Calculated properties

* InAlP2 (P-4m2): r2SCAN (remark: signs depend on the cell's orientation) nonlinear optical coefficient d31 -31.8 pm/V
* Ba3Ti2O7 (Fmm2): r2SCAN (remark: signs depend on the cell's orientation) nonlinear optical coefficient d33 10.9 pm/V, nonlinear optical coefficient d32 5.06 pm/V, nonlinear optical coefficient d31 2.02 pm/V
* triclinic FeSi₄As₄ (P1): r2SCAN (remark: signs depend on the cell's orientation) nonlinear optical coefficient d13 20.8 pm/V, nonlinear optical coefficient d11 -15.9 pm/V, nonlinear optical coefficient d22 -10.4 pm/V, nonlinear optical coefficient d14 -9.96 pm/V, nonlinear optical coefficient d33 -9.48 pm/V, nonlinear optical coefficient d16 -8.05 pm/V
* beta-NaFeO2-type lithium indium diselenide: r2SCAN (remark: signs depend on the cell's orientation) nonlinear optical coefficient d33 21.2 pm/V, nonlinear optical coefficient d31 -8.67 pm/V, nonlinear optical coefficient d32 -8.34 pm/V
* CdZnSe2 (R3m): r2SCAN (remark: signs depend on the cell's orientation) nonlinear optical coefficient d33 42.3 pm/V, nonlinear optical coefficient d22 -19.5 pm/V, nonlinear optical coefficient d31 -11.8 pm/V
* tetragonal MgGa₂SiAs₄ (I-42m): r2SCAN (remark: signs depend on the cell's orientation) nonlinear optical coefficient d14 -95.9 pm/V
* tetragonal Ag₄TiSe₄ (I-42m): r2SCAN (remark: signs depend on the cell's orientation) nonlinear optical coefficient d14 64.0 pm/V
* hexagonal BaP (P-62m): r2SCAN (remark: signs depend on the cell's orientation) nonlinear optical coefficient d11 -0.71 pm/V
* tetragonal HfZrSi₂O₈ (I-4m2): r2SCAN (remark: signs depend on the cell's orientation) nonlinear optical coefficient d31 -0.05 pm/V